Crystal, Space group, Case, Theory, Remark, all-valley density-of-states mass m_DOS at 300 K [m₀], Effective density of states (300 K) [×10¹⁹ per cm³], "S (model, 1e18 cm⁻³, 300 K) [μV K⁻¹]", Modeled maximum power factor at 300 K [μW/(cm K²)], ε_inf, Static dielectric constant ε0
chalcopyrite ZnGeP2, I-42d, holes, PBEsol on HSE06 bands + SOC, The power factor isn't converged with the carriers' mesh of wavevectors, 0.49, 0.85, 370, 26, 10.3, 12.0
chalcopyrite MgSiP2, I-42d, electrons, PBEsol on HSE06 bands, -, 0.34, 0.50, -310, 11, 7.70, 10.3
Al4CO4, Cmc21, holes, PBEsol on HSE06 bands, "At their thermal speed the carriers would travel less than 0.5 nm between collisions, so transport in bands, which the calculation assumes, doesn't hold", 22, 250, 800, 3.1, 3.00, 5.9